Q: What does DFT-PBEsol give for HfPt2Si2 in #139?
A: The unit cell volume is 157.1 Å³ and the number of atoms in the cell is 10.

Task: estimate the DFT-r2SCAN result for Zr2Ni3 in Cmce.
Answer: unit cell volume (Z = 4) 303.6 Å³

Task: estimate the DFT-PBEsol result for Lu2ZnIn in P4/mmm.
Answer: unit cell volume 87.86 Å³, number of atoms in the cell 4 and volume per atom 21.96 Å³

Q: What does DFT-r2SCAN give for BCu3Se3 in #146?
A: The unit cell volume (hexagonal axes) is 397.7 Å³, the number of formula units Z is 3 and the volume per atom is 18.94 Å³.

Task: estimate the DFT-r2SCAN result for NaThH4 in P4/mmm.
Answer: unit cell volume 80.40 Å³, number of atoms in the cell 6 and volume per atom 13.40 Å³

Task: estimate the r²SCAN+rVV10 result for Cu3ZrTe4 in P-43m.
Answer: unit cell volume (8 atoms) 208.9 Å³ and volume per atom 26.11 Å³

Task: estimate the r²SCAN+rVV10 result for Se8S in C2.
Answer: unit cell volume (18 atoms) 479.0 Å³

Q: What does EAM (force field) give for Au7Fe in #139?
A: The unit cell volume is 259.4 Å³ and the number of atoms in the cell is 16.

Task: estimate the DFT-r2SCAN result for BeCaN3V in #9.
Answer: unit cell volume (24 atoms) 307.4 Å³ and volume per atom 12.81 Å³

Q: What does rev-vdW-DF2 give for BN in #216?
A: The unit cell volume is 47.61 Å³ and the number of formula units Z is 4.

Q: What does DFT-r2SCAN give for Ba5Zn in #12?
A: The unit cell volume (Z = 2) is 654.7 Å³.

Q: What does DFT-PBEsol give for Al2ClGa2La3 in #8?
A: The unit cell volume (Z = 4) is 753.6 Å³.